Calculated properties

[r²SCAN] hexagonal niobium(III) nitride [P-62m, #189]: unit cell volume = 68.76 Å³, number of atoms in the cell = 6
[GGA-PBEsol] rhombohedral tin monocarbide [R3m, #160]: unit cell volume (hexagonal axes, Z = 84) = 2675 Å³
[r²SCAN] beta-calcium tetraborate: cell volume = 193.7 Å³, number of atoms in the cell = 24
[HSE] trigonal Na2BeGeP2 [P3m1, #156]: cell volume V (6 atoms) = 117.4 Å³